When BaSrCaTaO6 in Cm, No. 8 is calculated with r2SCAN, the unit cell volume (20 atoms) is 298.9 Å³.

When Ge3Si5 in Cm is calculated with PBE, the unit cell volume is 346.2 Å³ and the number of formula units Z is 2.

When Sr2CdIn3 in Cm, No. 8 is calculated with PBEsol, the unit cell volume is 341.2 Å³ and the number of formula units Z is 2.

When VRe2 in Fd-3m is calculated with r2SCAN (remark: doubtful), the unit cell volume is 375.7 Å³, the number of formula units Z is 8 and the volume per atom is 15.65 Å³.

We ran r2SCAN on AgTa3O8 in C2/c, No. 15 and found that its unit cell volume is 598.6 Å³ and its number of formula units Z is 4.

We ran PBEsol on Ga2Al2P3Sb in C2, No. 5 and found that its unit cell volume is 354.5 Å³ and its number of formula units Z is 2.

When Ba2AuO3 in Immm is calculated with PBEsol, the unit cell volume is 215.0 Å³ and the number of atoms in the cell is 12.

We ran PBEsol on ZnMg3S3Se in R3m, No. 160 and found that its unit cell volume (hexagonal axes) is 540.2 Å³ and its number of formula units Z is 3.

When magnesium metasilicate post-perovskite in Cmcm, No. 63 is calculated with MACE-MPA-0 (machine-learned potential), the unit cell volume is 168.7 Å³ and the number of atoms in the cell is 20.

We ran PET-OMat-S (machine-learned potential) on L12 TaRh3 in Pm-3m and found that its unit cell volume is 58.99 Å³ and its number of formula units Z is 1.

We ran GFN1-xTB (tight binding) on SiC7 in P-43m and found that its unit cell volume is 55.69 Å³ and its number of atoms in the cell is 8.

We ran PBE+D3(BJ) on In3GaTeSe3 in P3m1, No. 156 and found that its unit cell volume is 236.7 Å³ and its number of formula units Z is 1.

When YZrCu2In in P42/mnm, No. 136 is calculated with r2SCAN, the unit cell volume (Z = 4) is 386.2 Å³.

When FrPd2O3 in R-3m, No. 166 is calculated with r2SCAN, the unit cell volume (hexagonal axes) is 695.9 Å³ and the number of atoms in the cell is 36.

When KRhAs2O7 in P-1, No. 2 is calculated with r2SCAN, the unit cell volume is 308.4 Å³ and the number of atoms in the cell is 22.

When C12H16N2O4 in P-1, No. 2 is calculated with r2SCAN+rVV10, the unit cell volume is 579.4 Å³, the number of atoms in the cell is 68 and the volume per atom is 8.520 Å³.

We ran r2SCAN+rVV10 on AuBiSb in C2, No. 5 and found that its unit cell volume is 339.5 Å³ and its number of formula units Z is 4.

We ran HSE06 on W3Zn2CdGa6 in Fmmm and found that its unit cell volume is 730.9 Å³, its number of formula units Z is 4 and its volume per atom is 15.23 Å³.

When In2AlGaS4 in P1, No. 1 is calculated with PBEsol, the unit cell volume is 554.5 Å³, the number of formula units Z is 3 and the volume per atom is 23.10 Å³.

We ran PBEsol on Sr2Ni2SiGe5 in Amm2, No. 38 and found that its unit cell volume is 366.2 Å³ and its number of formula units Z is 2.

When La4C2F5 in Immm, No. 71 is calculated with r2SCAN+rVV10, the unit cell volume is 403.0 Å³ and the number of formula units Z is 2.

We ran PET-MAD-S 1.6 (machine-learned potential) on AlGa3P3Sb in P3m1, No. 156 and found that its unit cell volume (8 atoms) is 178.4 Å³.

We ran optB88-vdW on Ir4As4TeSe3 in R3, No. 146 and found that its unit cell volume (hexagonal axes, 36 atoms) is 690.3 Å³.

We ran PET-OMat-S (machine-learned potential) on Ni7PtAl4 in Pm, No. 6 and found that its unit cell volume (Z = 1) is 143.9 Å³ and its volume per atom is 11.99 Å³.

When BaSrCa2O4 in Cmmm, No. 65 is calculated with MACE-MPA-0 (machine-learned potential), the unit cell volume (16 atoms) is 274.6 Å³ and the volume per atom is 17.16 Å³.

We ran LDA on rock-salt HfN in Fm-3m and found that its unit cell volume is 88.89 Å³ and its number of formula units Z is 4.

We ran PBE on InBP2 in P3m1 and found that its unit cell volume (4 atoms) is 73.38 Å³.

We ran r2SCAN on Pd5CdAs in P4/mmm, No. 123 and found that its unit cell volume (Z = 1) is 113.7 Å³.

We ran r2SCAN on Ba2AuCuAs2 in Amm2, No. 38 and found that its unit cell volume (Z = 2) is 317.8 Å³.

When trigonal Na3InCl6 is calculated with r2SCAN, the unit cell volume is 511.5 Å³ and the number of atoms in the cell is 20.

We ran r2SCANh on Cd2SnGeP4 in I-4 and found that its unit cell volume is 381.0 Å³, its number of formula units Z is 2 and its volume per atom is 23.81 Å³.

When SrPb5Te6 in C2/m is calculated with r2SCAN0, the unit cell volume (24 atoms) is 841.0 Å³.